{"formula": "Fe2Ni5Pt4", "sg": "C2/m", "xc": "r2SCAN", "energy above the convex hull [meV atom⁻¹]": 63, "cohesive energy [eV atom⁻¹]": 5.19, "N(EF) [per eV per atom]": 0.83, "unrenormalised electronic heat capacity coefficient [mJ/(mol K²)]": 21.6, "ρ [g/cm³]": 14.04, "DFT+SOC formation energy [eV atom⁻¹]": -0.160}
{"formula": "GaRhNiV", "sg": "No. 119", "xc": "r2SCAN", "energy above the convex hull [meV atom⁻¹]": 4, "cohesive energy [eV atom⁻¹]": 4.87, "N(EF) [per eV per atom]": 0.36, "unrenormalised electronic heat capacity coefficient [mJ/(mol K²)]": 3.44, "ρ [g/cm³]": 9.19}
{"formula": "Sc2Pd12Ge7", "sg": "P-6", "xc": "r2SCAN", "energy above the convex hull [meV atom⁻¹]": 23, "cohesive energy [eV atom⁻¹]": 4.65, "N(EF) [per eV per atom]": 0.29, "unrenormalised electronic heat capacity coefficient [mJ/(mol K²)]": 14.3, "ρ [g/cm³]": 9.29}
{"formula": "InRhLa4Ge4", "sg": "No. 12", "xc": "r2SCAN", "energy above the convex hull [meV atom⁻¹]": 25, "cohesive energy [eV atom⁻¹]": 4.82, "N(EF) [per eV per atom]": 0.53, "unrenormalised electronic heat capacity coefficient [mJ/(mol K²)]": 12.5, "ρ [g/cm³]": 7.11}